Calculated properties

Calculations on a CaZnSn(110) slab (space group F4̄3m) (9.3 Å film) with HSE06 hybrid DFT yield a surface ionization potential (IP) of 3.59 eV. Calculations on a CaZn₂Sb₂(101̄1) slab (space group P3̄m1) (10.2 Å film) with r2SCAN meta-GGA yield a surface ionization potential (IP) of 4.11 eV. With HSE06 hybrid DFT, we obtain for the (001) surface of C8H18Cu3N12O6S2 (space group P-1) (ending in H over H, H, C and N, from the bulk band edges) a surface ionization potential (IP) of 6.14 eV. With DFT (PBEsol), we obtain for the (100) surface of AgIBr2 (space group C2/m) (14.7 Å film) a surface ionization potential (IP) of 5.52 eV. Calculations on a (100)-cut slab of Ba₂OHI (about 12 Å thick (on the ordered crystal's own axes), with Ca for the outermost Ba) with r2SCAN meta-GGA yield an ionization potential (IP) of 5.49 eV. Calculations on the (111) face of cesium hexabromouranate(IV) (space group Fm3̄m) (6.4 Å film) with HISS yield a surface ionization potential (IP) of 7.32 eV. With HSE06 hybrid DFT, we obtain for a Zn₂HfO₄(201) slab (space group C2/m) (outermost layer O, subsurface Zn, from the bulk band edges) a surface ionization potential (IP) of 7.35 eV. Calculations on a free-standing 2D crystal of InSbS₄ (space group P2/m) (3 layers) with r²SCAN+rVV10 yield a surface ionization potential (IP) of 6.60 eV. With r²SCAN+rVV10, we obtain for a BaMnSbF(101) slab (space group P4/nmm) (outermost layer Ba, subsurface MnF, from the bulk band edges) a surface ionization potential (IP) of 2.68 eV. With r2SCAN meta-GGA, we obtain for a Pb₄CuV₃O₁₂(022̄1) slab (space group P3̄) a surface ionization potential (IP) of 4.62 eV. Calculations on an Ag₂PdIrF₈(010) slab (space group P1̄) (outermost layer Ag, subsurface F, from the bulk band edges) with r2SCAN meta-GGA yield a surface ionization potential (IP) of 6.48 eV. Calculations on a ZnMn₃O₇(101̄4) slab (space group R3̄) (outermost layer a half layer of O, subsurface O, a half layer of Zn, Mn, a half layer of O and Mn, from the bulk band edges) with r²SCAN+U yield a surface ionization potential (IP) of 7.02 eV. With r2SCAN meta-GGA, we obtain for a Hf₂N₂S(0001) slab (space group P3̄m1) (outermost layer a half layer of S, subsurface Hf, from the bulk band edges) a surface ionization potential (IP) of 6.37 eV. Calculations on the (101) surface of CuInSeS (space group I212121) (ending in Cu over Se, from the bulk band edges) with HSE06 hybrid DFT yield a surface ionization potential (IP) of 5.69 eV. Calculations on the (111) surface of AlNb4Te4Se4 (space group F-43m) (ending in Nb over 3 Se, from the bulk band edges) with r²SCAN+rVV10 yield a surface ionization potential (IP) of 4.09 eV. Calculations on a PbThTe₃(111) slab (space group Fddd) with r2SCAN meta-GGA yield a surface ionization potential (IP) of 5.89 eV. Calculations on a Sr₃ZnCoO₆(001) slab (space group C2/c) (outermost layer O, subsurface Co, from the bulk band edges) with HSE06 hybrid DFT yield a surface ionization potential (IP) of 7.04 eV. With r2SCAN meta-GGA, we obtain for the (11-20) surface of LuMo(PO4)3 (space group R3c) a surface ionization potential (IP) of 8.44 eV. With r2SCAN meta-GGA, we obtain for an AgBiF₄(110) slab (space group I4₁/amd) (outermost layer 2 F, subsurface AgBi, from the bulk band edges) a surface ionization potential (IP) of 5.84 eV. With r²SCAN+U, we obtain for a SrNi₂F₆(101̄0) slab (space group P3̄1m) (outermost layer Ni, subsurface 2 F, from the bulk band edges) a surface ionization potential (IP) of 7.71 eV. With r2SCAN meta-GGA, we obtain for an ordered Mg₀.₇₅Zn₀.₂₅O(310) slab (space group Pm3̄m) (outermost layer a half layer of Mg₂O₂, subsurface MgZnO₂, from the bulk band edges) a surface ionization potential (IP) of 4.55 eV. With HSE06 hybrid DFT, we obtain for an ordered In₀.₇₅Ga₀.₂₅Sb(001) slab (space group I4̄2m) (outermost layer a half layer of In, subsurface 2 Sb, from the bulk band edges) a surface ionization potential (IP) of 4.52 eV. With r2SCAN meta-GGA, we obtain for a BeAs₂(001) slab (space group C2/c) (outermost layer BeAs, subsurface 2 As, from the bulk band edges) a surface ionization potential (IP) of 4.62 eV. With r²SCAN+rVV10, we obtain for a germanium diselenide(010) slab (space group Ibam) (outermost layer Se, subsurface Ge, from the bulk band edges) a surface ionization potential (IP) of 6.02 eV.